K3NaTe4O10 [Pm]; DFT-r2SCAN; unit-cell volume (18 atoms) 382.9 Å³
WTiO4 [Pnna]; CHGNet 0.3.0 (machine-learned potential); unit-cell volume (Z = 4) 255.2 Å³
InAlN2 [P-6m2]; DFT-r2SCAN; unit-cell volume 50.38 Å³; number of formula units Z 1
CdGeN2 [I-4m2]; DFT-HSE06; unit-cell volume 165.4 Å³; number of formula units Z 2
Mo4RuPt2Ni [Amm2]; DFT-PBEsol; unit-cell volume 228.8 Å³; number of atoms in the cell 16
KSnSb [P63mc]; DFT-HSE06; unit-cell volume (Z = 2) 223.3 Å³
Be11SiB2C4 [P-4m2]; DFT-r2SCAN; unit-cell volume (18 atoms) 132.1 Å³
Mg2Rh3O8 [C2/m]; DFT-r2SCAN; unit-cell volume (26 atoms) 292.5 Å³
DyRhSn [P-62m]; DFT-r2SCAN; unit-cell volume (Z = 3) 186.9 Å³; volume per atom 20.77 Å³
Cd2Zn2Hg2S3Se3 [P1]; DFT-r2SCAN; unit-cell volume (12 atoms) 302.5 Å³; volume per atom 25.21 Å³
MnU2N2 [I4/mmm]; DFT-r2SCAN; unit-cell volume (10 atoms) 151.6 Å³; volume per atom 15.16 Å³
wurtzite InN [P63mc]; DFT-PBE; unit-cell volume 63.91 Å³; number of formula units Z 2
Y2NiAl4Si2 [I4/mmm]; DFT-r2SCAN; unit-cell volume 322.4 Å³; number of formula units Z 2
BeGa4P4Se [Pmn21]; DFT-r2SCAN; unit-cell volume 394.0 Å³; number of formula units Z 2
Cu3PSe3S [Pmn21]; r²SCAN+rVV10; unit-cell volume 308.3 Å³; number of atoms in the cell 16; volume per atom 19.27 Å³
Pd3Ni [P63/mmc]; PET-OMat-S (machine-learned potential); unit-cell volume (Z = 2) 114.6 Å³